Calculated properties

N₃SrW in P1 by AFQMC on cohesion (with the RPA's size correction) → cohesive energy by AFQMC 5.71 eV per atom, share of the cohesive energy that comes from correlation 56 %